Simulation summary

Within PBEsol, Ta4Mo3 (R3m, rhombohedral) is found to have a volume of the unit cell (hexagonal axes, 21 atoms) of 346.9 Å³.
ordered CsAuBr1.5Cl1.5 (Fmm2, orthorhombic) was studied in PET-OMAD-S (machine-learned potential), where its volume of the unit cell equals 1232 Å³ and its number of atoms in the cell equals 40.
Within rVV10, LiAsBr4 (R-3m, rhombohedral) is found to have a volume of the unit cell (hexagonal axes, Z = 3) of 455.7 Å³.
BaLaSi2 (Cmcm, orthorhombic) was studied in PBEsol, where its volume of the unit cell equals 445.6 Å³, its number of atoms in the cell equals 16 and its volume per atom equals 27.85 Å³.
antifluorite Rb2S was studied in PBEsol, where its volume of the unit cell (12 atoms) equals 451.8 Å³ and its volume per atom equals 37.65 Å³.
zincblende FeN (F-43m, cubic) was studied in PET-OMat-S (machine-learned potential), where its volume of the unit cell (Z = 4) equals 75.43 Å³.
NaLi2AlF6 (R-3, rhombohedral) was studied in r2SCAN+rVV10, where its volume of the unit cell (hexagonal axes, Z = 3) equals 306.6 Å³.
Within rVV10, C20H16Br2 (P-1, triclinic) is found to have a volume of the unit cell (Z = 1) of 388.6 Å³ and a volume per atom of 10.23 Å³.
Rb3K3PuBr8 (R-3m, rhombohedral) was studied in r2SCAN+U, where its volume of the unit cell (hexagonal axes) equals 1844 Å³ and its number of formula units Z equals 3.
Within r2SCAN+rVV10, ordered CsPbI2.5Br0.5 (Amm2, orthorhombic) is found to have a volume of the unit cell (20 atoms) of 919.6 Å³.
Within r2SCAN, TaNbN2 (P6_3/mmc, hexagonal) is found to have a volume of the unit cell of 172.3 Å³ and a number of formula units Z of 4.
Within LDA, InGa4AlNSb5 (Cm, monoclinic) is found to have a volume of the unit cell (Z = 2) of 609.2 Å³.
Within r2SCAN+D4, PBr4 (R-3m, rhombohedral) is found to have a volume of the unit cell (hexagonal axes, Z = 6) of 1130 Å³.
Within r2SCAN, CoFe2SiN4 (I-42m, tetragonal) is found to have a volume of the unit cell (16 atoms) of 168.6 Å³.
AuAs3O8 (C2/m) was studied in PBEsol, where its volume of the unit cell equals 349.4 Å³ and its number of atoms in the cell equals 24.
Within r2SCAN, MoCoB (P-62m, hexagonal) is found to have a volume of the unit cell (Z = 3) of 91.80 Å³.
Within PBE, Sr2AgAuBi2 (P-6m2) is found to have a volume of the unit cell of 184.9 Å³, a number of formula units Z of 1 and a volume per atom of 30.82 Å³.
HgC2NH8Br3 (P21/m) was studied in r2SCAN+rVV10, where its volume of the unit cell equals 427.8 Å³ and its number of atoms in the cell equals 30.
Cu3Au-type PtCu3 was studied in r2SCAN+rVV10, where its volume of the unit cell equals 49.68 Å³ and its number of formula units Z equals 1.
Within r2SCAN, LaIn2S4 (Cmcm, orthorhombic) is found to have a volume of the unit cell of 651.8 Å³, a number of atoms in the cell of 28 and a volume per atom of 23.28 Å³.
Within r2SCAN+rVV10, Ba5Bi3 (P6_3/mcm, hexagonal) is found to have a volume of the unit cell of 705.9 Å³ and a number of atoms in the cell of 16.
Within PET-OMat-S (machine-learned potential), Sb4Al4NAs7 (R3m, rhombohedral) is found to have a volume of the unit cell (hexagonal axes) of 1274 Å³ and a number of formula units Z of 3.
CdZnSnO4 (Imma, orthorhombic) was studied in PBEsol, where its volume of the unit cell (Z = 4) equals 359.0 Å³.
Ru2RhNi2Ga5 (R-3m, rhombohedral) was studied in LDA, where its volume of the unit cell (hexagonal axes, 30 atoms) equals 376.7 Å³.
Within r2SCAN, GdPtIn2 (Cmcm, orthorhombic) is found to have a volume of the unit cell of 356.3 Å³, a number of formula units Z of 4 and a volume per atom of 22.27 Å³.
Within MACE-MPA-0 (machine-learned potential), ordered Mg0.375Cd0.5Hg0.125S (Pm, monoclinic) is found to have a volume of the unit cell of 403.5 Å³ and a number of atoms in the cell of 16.
LaAgAu3 (Imm2, orthorhombic) was studied in r2SCAN, where its volume of the unit cell (10 atoms) equals 217.6 Å³.
Within optB88-vdW, GeSnO2 (P4mm, tetragonal) is found to have a volume of the unit cell of 69.55 Å³, a number of formula units Z of 1 and a volume per atom of 17.39 Å³.
Within AM05, Bi2Ge3O9 (P63/m) is found to have a volume of the unit cell of 427.8 Å³ and a number of formula units Z of 2.
Within PBEsol, BaCuTiH6 (F-43m) is found to have a volume of the unit cell (36 atoms) of 430.8 Å³.
Within r2SCAN, LiAlSiO4 (Pna2_1, orthorhombic) is found to have a volume of the unit cell of 428.1 Å³ and a number of atoms in the cell of 28.
Cu3MoO6 (P2_1/c, monoclinic) was studied in r2SCAN, where its volume of the unit cell (Z = 4) equals 508.4 Å³.